First-principles data

Calculations on rhombohedral Al$_{6}$Ge$_{5}$ (space group #167) with G0W0@r2SCAN (with r2SCAN's spin-orbit coupling added) yield a calculated G0W0+SOC direct band gap of 1.09 eV and a lowest direct bandgap relative to the fundamental bandgap (one-shot GW with spin-orbit interaction) of 0.28 eV.

With r2SCAN meta-GGA, we obtain for orthorhombic RuZrSc (space group #46) a plasma frequency ω$_{p}$ of 3.54 eV, an RMS Fermi velocity of 3.12 ×10⁵ m/s, an electrical resistivity times electron MFP of 13.6 ×10⁻¹⁶ Ω m², a minimum plasma frequency of 3.29 eV, a largest intraband plasma frequency of 3.76 eV and a ρλ product along the best axis of 12.4 ×10⁻¹⁶ Ω m².

Calculations on orthorhombic AuNb$_{2}$Ta (space group #65) with r2SCAN meta-GGA yield a number of electrons in occupied 5d states per Ta atom of 3.9, an occupied Ta 5d band center relative to the Fermi level of -1.77 eV, a number of electrons in occupied 4d states per Nb atom of 4.3, an occupied Nb 4d band center relative to the Fermi level of -1.85 eV, a number of electrons in occupied 5d states per Au atom of 9.6 and an occupied Au 5d band center relative to the Fermi level of -5.16 eV.

Calculations on tetragonal Sn$_{6}$GaIn (space group #123) with r2SCAN meta-GGA yield a spectral position of the reflectivity minimum of 690 nm and a reflectance at the dip minimum of 82 %.

Calculations on cubic BiLiSe$_{2}$ (space group #227) with r2SCAN+rVV10 yield a bulk modulus of 42 GPa.

Calculations on hexagonal AlAgS$_{2}$ (space group #194) with DFT (PBEsol) yield a lowest zone-centre optic mode frequency (negative when imaginary) of 18.33 1/cm, a mean clamped-ion dielectric constant of 7.322, a static refractive index n(0) averaged over directions of 2.706 and a birefringence (n$_{e}$ − n$_{o}$) of 0.254. As measured, AlAgS2 (chalcopyrite, I-42d) has a refractive index of 2.3.

Calculations on tetragonal CSe$_{2}$ (space group #136) (initial structure: P41212) with DD-r2SCANH yield a calculated bandgap energy of 4.49 eV.

Calculations on amorphous Si71P15Mg14 oxide with r2SCAN+rVV10 (remark: a learned potential made the glass) yield a minimum thermal conductivity at 300 K (Cahill-Pohl model) of 1.0 W/m-K, a κ$_{min}$ (Cahill-Pohl, high-T limit) of 1.2 W/m-K, a speed of sound (longitudinal) of 5.64 km/s and a transverse sound velocity v$_{t}$ of 3.34 km/s.